[r²SCAN] ZrTiSi (space group P4/nmm): unit cell volume = 105.7 Å³, number of formula units Z = 2
[GGA-PBEsol] cubic La (space group Fm-3m): unit cell volume (104 atoms) = 3586 Å³
[GGA-PBEsol] hexagonal Nb3Co3GeSi2 (space group P-6): unit cell volume (Z = 1) = 119.9 Å³
[HSE06] tetragonal MoNb2W3 (space group P4/mmm): unit cell volume = 97.91 Å³, number of atoms in the cell = 6
[PET-OMAD-S (machine-learned potential)] monoclinic Tl2SnCd2Te4 (space group C2/m): unit cell volume (Z = 2) = 569.8 Å³
[r²SCAN] MgUB2O7 (space group Pbcm): unit cell volume = 566.3 Å³, number of formula units Z = 4
[GGA-PBE] HfTi3Si2Ge2 (space group Pmm2): unit cell volume = 130.5 Å³, number of formula units Z = 1
[GGA-PBEsol] cubic Mn3RhN (space group Pm-3m) (remark: doubtful): unit cell volume = 50.99 Å³, number of formula units Z = 1
[GFN1-xTB (tight binding)] monoclinic GeSi7C2 (space group Cm): unit cell volume = 351.1 Å³, number of formula units Z = 2
[SCAN+rVV10] Ti2SiAsTe2 (space group P-4m2): unit cell volume (Z = 1) = 125.1 Å³
[GGA-PBEsol] rhombohedral Mg2NiAu3 (space group R-3m): unit cell volume (hexagonal axes, Z = 3) = 309.7 Å³, volume per atom = 17.21 Å³
[GGA-PBE] hexagonal NdAuSb (space group P6_3/mmc): unit cell volume = 314.2 Å³, number of formula units Z = 4
[r²SCAN] orthorhombic PbSnO3 (space group Pnma): unit cell volume (20 atoms) = 270.1 Å³, volume per atom = 13.50 Å³
[GGA-PBE] orthorhombic NiTa2S5 (space group Cmcm): unit cell volume = 724.5 Å³, number of atoms in the cell = 32, volume per atom = 22.64 Å³
[MACE-MPA-0 (machine-learned potential)] rhombohedral In2GaAlS6 (space group R3): unit cell volume (hexagonal axes) = 610.0 Å³, number of atoms in the cell = 30
[GGA-PBEsol] monoclinic Cu4AuIn (space group C2/m): unit cell volume (12 atoms) = 166.4 Å³, volume per atom = 13.86 Å³
[r²SCAN] orthorhombic Cd2Zn3InGa4As5S5 (space group Pmm2): unit cell volume = 455.2 Å³, number of formula units Z = 1
[r²SCAN+D3(BJ)] rhombohedral CdZn3GeO6 (space group R3m): unit cell volume (hexagonal axes, 33 atoms) = 386.2 Å³
[GGA-PBEsol] tetragonal Be12V (space group I4/mmm): unit cell volume = 216.1 Å³, number of formula units Z = 2, volume per atom = 8.311 Å³
[CHGNet 0.3.0 (machine-learned potential)] CoCrF6 (space group R-3): unit cell volume (hexagonal axes) = 300.5 Å³, number of formula units Z = 3
[revPBE] β-PbO2 (space group P4_2/mnm): unit cell volume = 90.96 Å³, number of atoms in the cell = 6, volume per atom = 15.16 Å³
[SevenNet-l3i5 (machine-learned potential)] tetragonal MgNi2Al (space group P4/mmm): unit cell volume (4 atoms) = 51.59 Å³
[GGA-PBEsol] spinel MgRh2O4: unit cell volume (Z = 8) = 619.3 Å³, volume per atom = 11.06 Å³
[optPBE-vdW] hexagonal SrLiAs (space group P6_3/mmc): unit cell volume = 144.6 Å³, number of formula units Z = 2
[HSE06] skutterudite CeRu4Sb12: unit cell volume (34 atoms) = 796.3 Å³
[r²SCAN] NiAuBi3 (space group P21/m): unit cell volume (Z = 2) = 250.1 Å³, volume per atom = 25.01 Å³
[EAM (force field)] L12 Fe3Ni: unit cell volume (4 atoms) = 42.22 Å³, volume per atom = 10.55 Å³
[HSE06+D3] triclinic C6H12S2 (space group P-1): unit cell volume (Z = 2) = 408.8 Å³
[LDA] monoclinic Mg2HgS2Se (space group Cm): unit cell volume (12 atoms) = 285.0 Å³
[r²SCAN] Y3Mn3Ga2B (space group P-62m): unit cell volume = 171.3 Å³, number of formula units Z = 1, volume per atom = 19.03 Å³
[rev-vdW-DF2] tetragonal WSe3 (space group P4/mbm): unit cell volume = 557.0 Å³, number of atoms in the cell = 16
[r²SCAN] BiMg2O2(PO4) (space group Cmcm): unit cell volume = 492.4 Å³, number of atoms in the cell = 40